Simulation summary

With DFT (r2SCAN), we obtain for FeCoB2 (Pmc21) an elastic constant C11 of 495 GPa, an elastic constant C12 of 196 GPa, an elastic constant C13 of 213 GPa, an elastic constant C22 of 479 GPa, an elastic constant C23 of 172 GPa and an elastic constant C33 of 387 GPa.
With DFT (r2SCAN), we obtain for Ba2YC2O6F3 (No. 60) an elastic constant C11 of 117 GPa, an elastic constant C12 of 55.3 GPa, an elastic constant C13 of 57.2 GPa, an elastic constant C22 of 88.5 GPa, an elastic constant C23 of 63.2 GPa and an elastic constant C33 of 130 GPa.